Calculated properties

compound & space group & case & functional & remark & result \\
\hline
Zn2GeTe4 & I-42m & - & HSE06 + spin-orbit coupling & - & undoped Seebeck coefficient at 600 K in the density-of-states scattering model -308 μV K⁻¹; undoped Seebeck coefficient at 900 K in the density-of-states scattering model -174 μV K⁻¹ \\
Sc2RhGa8 & Cmmm & neutral Ga monovacancy (site 3 of 3), periodic cell with 33 atoms & r²SCAN & - & density of states within about 0.4 eV of the Fermi energy 0.331 states/eV per atom \\
BiSbV2O8 & P2 & - & SevenNet-0+D3(BJ) (machine-learned potential) & - & B0 24 GPa \\
wurtzite AlN & P63mc & Ga on Al's site next to Ge on Al's site & r²SCAN & - & metastable (+/0) donor level above the valence band 4.55 eV; metastable acceptor ionization energy (0/-) 3.77 eV \\
GaSeS & Pmna & - & r2SCAN+D3(BJ) & - & direction-averaged hole mass mh (harmonic mean) 0.649 m0 \\
Na7VO6 & Pna2_1 & - & HSE & - & calculated direct band gap 3.54 eV \\
NaCdZn2F7 & Imma & - & HSE & - & calculated energy band gap 5.10 eV \\
trigonal CaCd2Sb2(0001)/rhombohedral SbI3(0001) & - & - & r2SCAN+rVV10 & - & W_sep 0.266 J m-2; minimum interfacial distance 3.15 angstrom; interface dipole potential 0.241 eV \\
Ba2NiPtO6 & P-3m1 & electrons & r2SCAN+U + spin-orbit coupling & The undoped crystal's own electrons and holes change the coefficient by 10 μV/K or more up to 10¹⁸ per cm³ at 900 K, and the second set's often at heavier doping and lower temperature too. Those values hang on the gap, and on giving electrons and holes the same relaxation time. HSE06 gives these bands a gap of 2.47 eV & Seebeck coefficient (1e+18 cm⁻³ doping, 300 K) -678 μV K⁻¹; Seebeck coefficient (1e+19 cm⁻³ doping, 300 K) -480 μV K⁻¹; Seebeck coefficient (1e+20 cm⁻³ doping, 300 K) -284 μV K⁻¹; Seebeck coefficient (1e+21 cm⁻³ doping, 300 K) -105 μV K⁻¹ \\
BaTlInAs2 & C2/m & - & r2SCAN+rVV10 & - & me* at 7° from c 0.36 m0; electron mass parallel to the b-axis 0.46 m0; conduction-band effective mass 7° off the bc-plane normal 1.7 m0 \\
Cr4GeC2S & P-6m2 & - & r²SCAN & - & Cr 3d contribution to N(EF) in states per eV per Cr atom 0.47; Ge 4s contribution to N(EF) in states per eV per Ge atom 0.031; Ge 4p contribution to N(EF) in states per eV per Ge atom 0.41; C 2p contribution to N(EF) in states per eV per C atom 0.056; S 3p contribution to N(EF) in states per eV per S atom 0.039 \\
SrZrO3/Sr0.5Ca0.5Zr0.5Hf0.5O3 heterostructure on a (001) SrZrO3 substrate & - & - & a dielectric-dependent hybrid + spin-orbit coupling & this method failed a lab check: barrier for electrons & barrier height for electrons going from the first layer to the second layer 0.293 eV \\